DFT results

With PBEsol, we obtain for TaNbRu2Sb2 [P-4m2] a mean atomic volume of 19.1 A^3/atom.